At the r2SCAN+D4 level, tetragonal Li2MgH4 (I4/mmm, tetragonal) shows a volume per atom of 10.1 Å3/atom. At the r2SCAN+rVV10 level, triclinic C20H22AuF6N2O6Sb (P-1, triclinic) shows a N 2p PDOS per atom integrated over occupied states of 3.7, a VBM-referenced center of mass of the occupied N 2p partial DOS of -5.33 eV, a H 1s PDOS per atom integrated over occupied states of 0.7, a VBM-referenced center of mass of the occupied H 1s partial DOS of -5.30 eV, an Au 5d PDOS per atom integrated over occupied states of 9.4 and a VBM-referenced center of mass of the occupied Au 5d partial DOS of -2.73 eV. According to r2SCAN shifted to the HSE06 gap, monoclinic RbEuW2O8 (C2/c, monoclinic) has an E_onset (direct absorption, α = 1/μm) of 3.36 eV, a computed absorption edge offset above E_g of 0.04 eV, an E_onset (direct absorption, α = 10/μm) of 3.68 eV, an absorption coefficient at 589 nm from direct transitions of 0.00 per μm and a photovoltaic efficiency limit of a 0.5 μm film from direct optical transitions of 1.9 %. According to r2SCAN+U, monoclinic MgGe2VO6 (P21/c, monoclinic) has a ΔH_f of -2.23 eV per atom. At the HISS level, an orthorhombic BaScAgS2Se(110) slab (Cmcm, orthorhombic) (11.5 Å slab) shows a computed VBM–CBM gap of 2.81 eV. At the r2SCAN level, monoclinic Ag2Cu3F8 (C2/m, monoclinic) shows a CBM effective mass of 12.00 mₑ. At the r2SCAN level, cubic Ta6RhIr (Pm-3, cubic) shows a Ta 5d PDOS per atom integrated over occupied states of 4.0, a mean energy of the filled tantalum 5d states measured from the Fermi level of -2.54 eV, a Rh 4d PDOS per atom integrated over occupied states of 8.1, a mean energy of the filled rhodium 4d states measured from the Fermi level of -3.42 eV, an Ir 5d PDOS per atom integrated over occupied states of 7.8 and a mean energy of the filled iridium 5d states measured from the Fermi level of -3.75 eV. At the r2SCAN level, a (10-10) thin film of Zr3CoNi2Al3 (film thickness ~12 Å, plane indexed on the ordered lattice, Fe replacing the outermost Ni atoms) (remark: doubtful) shows a density of electronic states g(E) within roughly 0.2 eV on either side of the Fermi level of 0.672 states/eV per atom, a spin polarization P close to the Fermi level of 5.53 % and a maximum spin magnetic moment on a single atom of 1.690 μ_B.